DFT results

Crystal & Symmetry & Functional & Remark & Result \\
\hline
rhombohedral NbK$_2$SbO$_6$ & R$\bar{3}$m & DFT (r2SCAN) & without LO-TO splitting & highest phonon wavenumber at q = 0 (without LO–TO splitting) 875 cm-1 \\
monoclinic AlAg & P2/m & WC & - & density of states within about 0.2 eV of the Fermi energy 0.331 states/eV per atom \\